First-principles data

r2SCAN+rVV10 run on Cu2Ga2Te3Se (C2, no. 5) finished: shear modulus = 29 GPa, Young's modulus = 75 GPa
r2SCAN + SOC run on SrTaSbO6 (P-31c, no. 163) finished: valence spin splitting = 0.00 meV, valence spin splitting coefficient α = 0.00 eV Å, conduction spin splitting = 0.00 meV, conduction spin splitting coefficient α = 0.00 eV Å
r2SCAN+rVV10 with HSE06 band edges run on MgSe(100) on top of Ca3SnO(110) finished: valence offset (film less substrate) = -3.34 eV, conduction offset (film less substrate) = -1.04 eV
r2SCAN+rVV10 run on LaCuTe2 (P2_1/c, no. 14) finished: quadrupole coupling size (Cu) = 3.65 MHz, highest NQR line (Cu) = 2.08 MHz
r2SCAN run on Cr4InGeC2 (P-6m2, no. 187) finished: states at the Fermi level = 0.46 per eV per atom
r2SCAN + SOC run on CaMoN3 (C2/m, no. 12), electron carriers (remark: The undoped crystal's own electrons and holes change the coefficient by 10 μV/K or more up to 10¹⁹ per cm³ at 900 K, and the second set's often at heavier doping and lower temperature too. Those values hang on the gap, and on giving electrons and holes the same relaxation time. r2SCAN usually makes a gap too narrow. HSE06 gives these bands a gap of 1.73 eV) finished: Seebeck coefficient at 900 K (doping 1e+18 per cm³) = -154 μV/K, Seebeck coefficient at 900 K (doping 1e+19 per cm³) = -594 μV/K, Seebeck coefficient at 900 K (doping 1e+20 per cm³) = -438 μV/K, Seebeck coefficient at 900 K (doping 1e+21 per cm³) = -239 μV/K
r2SCAN+rVV10 run on 3R-NbS2 (R3m) finished: field gradient Vzz (Nb) = -7.92 ×10²¹ V/m², field gradient's asymmetry (Nb) = 0.10, quadrupole coupling size (Nb) = 61.3 MHz, highest NQR line (Nb) = 10.2 MHz
r2SCAN run on Y2HfNbN4 (P2/m, no. 10) finished: plasma frequency = 5.09 eV, rms Fermi velocity = 6.38 ×10⁵ m/s, resistivity times mean free path = 12.7 ×10⁻¹⁶ Ω m², lowest plasma frequency = 4.63 eV, highest plasma frequency = 5.33 eV, resistivity times mean free path along best axis = 11.6 ×10⁻¹⁶ Ω m²
r2SCAN+rVV10 run on LaNiBi2 (P4/nmm) finished: mean interband ε2 from 800 to 2500 nm = 29
r2SCAN run on Ba2Pd2Pt (Immm) finished: plasma frequency = 1.52 eV, rms Fermi velocity = 3.10 ×10⁵ m/s, resistivity times mean free path = 81.5 ×10⁻¹⁶ Ω m², lowest plasma frequency = 1.38 eV, highest plasma frequency = 1.73 eV, resistivity times mean free path along best axis = 65.7 ×10⁻¹⁶ Ω m²
r2SCAN+rVV10 run on Cs2MnSnS4 (Fddd, no. 70) finished: electrons per atom (filled shells, Cs 5p) = 6.0, band centre from the valence band top (filled shells, Cs 5p) = -8.06 eV, electrons per atom (filled shells, Mn 3d) = 5.3, band centre from the valence band top (filled shells, Mn 3d) = -2.21 eV, electrons per atom (filled shells, Sn 5s) = 1.2, band centre from the valence band top (filled shells, Sn 5s) = -8.52 eV
r2SCAN run on Ag2(NO3)Cl (Pnma) (remark: has imaginary modes) finished: electronic permittivity = 3.75, refractive index = 1.94, birefringence = 0.157, reflectance below the gap = 0.102, electronic polarisability = 11.9 Å³ per formula unit, highest polar longitudinal frequency = 1407 cm-1
rSCAN run on GeSiO4 (P21/c), neutral Ge vacancy, 36-atom cell, from the pure elements (remark: doubtful: it includes the strain energy of another functional's geometry) finished: formation energy = 11.98 eV
HSE06 with r2SCAN's spin-orbit shift run on 2D heterostructure LaOCl/SnS2 finished: calculated lower sheet's gap = 2.46 eV, calculated upper sheet's gap = 5.90 eV
r2SCAN+rVV10 run on Ta4WSe10 (Cm) finished: magnetic moment = 0.12 μB per atom
r2SCAN+rVV10 run on film of VN(100) on PdCoO2(0001), coincidence cell 2 finished: work of separation = 3.25 J/m², shortest distance across = 2.03 Å, contact potential = -0.688 eV